1. Bi [P4/nmm]: DFT-PBE (remark: doubtful: it includes the strain energy of another functional's geometry) relative total energy (C2/m phase taken as zero) -0.06 meV atom⁻¹
2. In1 Lu1 O3 [P6₃/mmc]: DFT-PBE relative total energy (C2/m phase taken as zero) -16.73 meV atom⁻¹